r2SCAN with HSE06 band edges run on Sr2Bi2O7 [Imma], La on Sr's site, site 4a at 0 0 0 (remark: further charges may be stable; Its formation energy is below zero at every Fermi level, so either the crystal takes up this defect in bulk, or a competing phase that would limit it isn't listed) finished: trap depth E_c − E_t (1+/0) = 0.01 eV
DFT (PBEsol) run on intermetallic TiPt3Cu2 [No. 65] finished: average volume per atom = 13.7 Å3/atom
r2SCAN meta-GGA run on barium cerium copper sulfide (BaCeCuS4) [No. 11] finished: avg. Im ε_inter for λ from 800 to 2500 nm = 11
r2SCAN+D3(BJ) run on lead zinc sulfide (PbZnS2) [No. 156], neutral V_Pb (3-fold site), 32-atom cell (remark: doubtful: the moment doesn't fit the electron count, so bands are partly filled on this k-mesh) finished: calculated largest gap near E_F = 0.338 eV, calculated ε(lowest unoccupied) − ε(highest occupied) = 0.000 eV
r2SCAN with HSE06 band edges run on hexagonal Y2O2S [P-3m1], N on O's site (remark: further charges may be stable) finished: ZPL position for electron capture by a center of charge 0 = 2.98 eV
r2SCAN meta-GGA run on intermetallic Mg4Pd2CuAg [No. 166] finished: magnitude of the Cu quadrupole coupling constant = 0.393 MHz, highest Cu NQR frequency = 0.196 MHz, electric field gradient V_zz at Ag = -0.22 ×10²¹ V/m², η of the EFG at Ag = 0.00
r2SCAN meta-GGA run on Lu15ScO24 [C2] finished: root-mean-square displacement of oxygen atoms along a at 298 K = 0.072 Å, rms vibrational amplitude of O in the b direction at 298 K = 0.072 Å, root mean square atomic displacement (O, ∥ c, 298 K) = 0.072 Å
r2SCAN+U run on Cr(PO4)F [No. 15], at 300 K finished: median phonon mean free path for heat conduction = 15 nm, median group velocity of heat-carrying phonons = 3.3 km/s, median lifetime of the phonons responsible for heat conduction = 4.7 ps
r2SCAN+U+rVV10 run on K2WBr2Cl4 [No. 87] finished: antiferromagnetic ordering temperature = 10 K, magnetic ordering temperature in the mean-field approximation = 14 K, Curie–Weiss temperature = -17 K, bandwidth of the spin-wave dispersion = 4.0 meV, fastest spin-wave speed = 3.3 km/s, lowest magnon propagation speed = 1.8 km/s
r2SCAN+rVV10 run on lanthanum bismuth antimonide (LaBi2Sb) [No. 123] finished: unscreened Drude plasma energy = 6.81 eV, lowest-energy plasmon = 14.14 eV, plasmonic quality factor −ε_1/ε_2 at 633 nm = 0.61, absorptance averaged over the solar spectrum in the opaque limit = 29 %, VLT (10 nm film) = 19 %, hyperbolic bandwidth = 0.00 eV
HSE06 hybrid DFT run on Ba2CoO4 [Cmcm] finished: calculated band gap = 3.14 eV
r2SCAN meta-GGA run on TaV4Fe5 [P4/mmm] finished: reflection dip wavelength λ_dip = 560 nm, reflectivity at the dip = 47 %